First-principles data

compound	space group	functional	result
BaLaMnF7	P21/c	r2SCAN+U	unit cell volume 588.4 Å³; number of atoms in the cell 40
AgPt2Ca5	I4/mcm	r2SCAN	volume of the conventional unit cell (Z = 4) 864.6 Å³; volume per atom 27.02 Å³
In2SeS	Pmn2_1	r2SCAN	unit-cell volume 211.2 Å³; number of formula units Z 2; volume per atom 26.40 Å³
silver (Ag)	R-3m	PBEsol	unit-cell volume (hexagonal axes) 150.1 Å³; number of atoms in the cell 9; volume per atom 16.68 Å³
MgMnO4B	P2_1/c	r2SCAN+U+rVV10	volume of the conventional unit cell (28 atoms) 269.1 Å³
La10Ga3As3	P-62m	r2SCAN	volume of the unit cell 483.2 Å³; number of formula units Z 1
CoMn3B4	Pm	r2SCAN	unit cell volume 65.36 Å³; number of atoms in the cell 8; volume per atom 8.170 Å³
GaNaBr2F2	Cmcm	r2SCAN	cell volume V 529.9 Å³; number of formula units Z 4
CuAu-I Ga0.5Al0.5As	-	PBE	unit cell volume (4 atoms) 94.60 Å³; volume per atom 23.65 Å³
AuCu3-type In3Y	-	MACE-MPA-0 (machine-learned potential)	unit cell volume 100.5 Å³; number of atoms in the cell 4
L21 AlZrNi2	-	LDA	unit cell volume (16 atoms) 215.8 Å³
Co2Ni2SiGe3	Pm	PET-OMat-S (machine-learned potential)	cell volume 104.9 Å³; number of formula units Z 1
Sn3HfS8	P2	HSE06	unit cell volume 263.8 Å³; number of formula units Z 1
STO (SrTiO3)	R-3	r2SCAN	unit-cell volume (hexagonal axes, Z = 6) 396.7 Å³
NaBaInP2	Cmc21	PBE	conventional cell volume (20 atoms) 527.8 Å³
magnesium acetylide (MgC2)	P4_2/mnm	r2SCAN	unit cell volume (6 atoms) 76.44 Å³; volume per atom 12.74 Å³